First-principles data

Cs2KMoF6 in Fm-3m, cubic | r2SCAN+U shifted to the HSE06 gap | onset of direct absorption at 10 per μm 8.36 eV | direct absorption at 589 nm 0.00 per μm | efficiency of an ideal solar cell 0.5 μm thick by direct absorption 0.0 %
SrIn2O4 in Fd-3m, cubic | r2SCAN shifted to the HSE06 gap | onset of direct absorption at 10 per μm 4.53 eV | direct absorption at 589 nm 0.00 per μm | efficiency of an ideal solar cell 0.5 μm thick by direct absorption 0.2 %
Cs2PaBr6 in Fm-3m, cubic | r2SCAN+rVV10 shifted to the HSE06 gap | onset of direct absorption at 10 per μm 6.17 eV | direct absorption at 589 nm 0.00 per μm | efficiency of an ideal solar cell 0.5 μm thick by direct absorption 0.0 %
K6YbBr8 in Fm-3m, cubic | r2SCAN+rVV10 shifted to the HSE06 gap | onset of direct absorption at 10 per μm 7.75 eV | direct absorption at 589 nm 0.00 per μm | efficiency of an ideal solar cell 0.5 μm thick by direct absorption 2.3 %